Compound, System, Functional, Remark, Total energy with respect to the ferromagnetically initialized calculation [meV per Cr atom]
β-chromic phosphate, no spin, optB88-vdW, doubtful: it includes the strain energy of another functional's geometry, 1394